DFT results

r²SCAN run on Ba5Ga5Sn (P-6m2), (10-10) surface, ending in half a plane of Ba over 2 Ga and, on the other side, ending in half a plane of Ba over Ga finished: mean surface excess energy per unit area = 0.67 J/m^2, mean tensile surface stress τ (in-plane average) = 0.3 N/m